First-principles data

Formula; Space group; Case; Theory; Surface energy [J m⁻²]
Li2CuTaSe4; P-42m; (201) surface plane; DFT (r2SCAN); 0.3
TbDy2Pd; Pnma; (110) surface plane; DFT (r2SCAN); 1.1